Simulation summary

PbMnWO6 in P312, spins 90° spiral by HSE06 hybrid DFT (remark: doubtful: the k-mesh, or the interpolation on it, may be too coarse) → energy relative to the solution from a ferromagnetic initial guess 1.789 meV per Mn atom